Calculated properties

formula, space group, theory, result
cadmium zinc beryllium telluride Cd2ZnBe7Te10, #1, r2SCAN+rVV10, cell volume 500.2 Å³; number of atoms in the cell 20
intermetallic LuMoRu2, #225, r2SCAN+rVV10, cell volume (16 atoms) 256.0 Å³